Task: estimate the r2SCAN+rVV10 result for GeNa2Se4Sn (P2/m, #10).
Answer: unit cell volume 187.3 Å³ and number of atoms in the cell 8

Q: What does MACE-MPA-0 (machine-learned potential) give for SrCuSb (P-6m2)?
A: The unit cell volume is 80.93 Å³ and the number of formula units Z is 1.

Task: estimate the DFT-r2SCAN result for Mg3Zn2 (Immm, #71).
Answer: unit cell volume 190.8 Å³ and number of formula units Z 2

Q: What does DFT (LDA) give for Cd3ZnTe4 (P-43m)?
A: The unit cell volume (8 atoms) is 254.1 Å³.

Task: estimate the PET-MAD-S 1.6 (machine-learned potential) result for InSc2 (P63/mmc, #194).
Answer: unit cell volume (Z = 2) 138.5 Å³ and volume per atom 23.09 Å³

Q: What does r2SCAN+D3(BJ) give for Bi2FO4Tl (C2/m, #12)?
A: The unit cell volume (16 atoms) is 231.3 Å³.

Task: estimate the r2SCAN+SOC result for Sc6Zn2HgAl3 (Cmmm).
Answer: unit cell volume 464.9 Å³ and number of atoms in the cell 24

Task: estimate the DFT-r2SCAN result for Pd7AuAs2 (I4/mmm).
Answer: unit cell volume (Z = 2) 324.8 Å³

Task: estimate the DFT-PBEsol result for Ge2O6Sn (C222, #21).
Answer: unit cell volume 329.6 Å³, number of formula units Z 2 and volume per atom 18.31 Å³

Q: What does DFT-PBEsol give for CoIn4Ni7 (P-6m2, #187)?
A: The unit cell volume (12 atoms) is 161.3 Å³ and the volume per atom is 13.44 Å³.

Task: estimate the DFT-r2SCAN result for AsSiV (P4/nmm, #129).
Answer: unit cell volume (Z = 2) 85.44 Å³

Task: estimate the DFT-r2SCAN result for Rb2LaScS4 (P2/m).
Answer: unit cell volume (Z = 1) 221.5 Å³

Task: estimate the DFT (LDA) result for IrPtSn4 (P4/mmm).
Answer: unit cell volume (Z = 1) 127.2 Å³

Task: estimate the r2SCAN+U result for paramelaconite (Cu4O3).
Answer: unit cell volume (Z = 4) 333.2 Å³

Q: What does DFT-r2SCAN give for BaLa3Al4O12 (Im-3m)?
A: The unit cell volume (40 atoms) is 445.2 Å³.

Q: What does SevenNet-l3i5 (machine-learned potential) give for Au4Cu3 (I4/mmm)?
A: The unit cell volume (Z = 2) is 216.4 Å³ and the volume per atom is 15.46 Å³.